Calculations on LiPN2 (I-42d) with r2SCAN yield a theoretical band gap of 4.3 eV.
Calculations on LaMn6Ge6 (Amm2) with r2SCAN yield a theoretical band gap of 0.0 eV.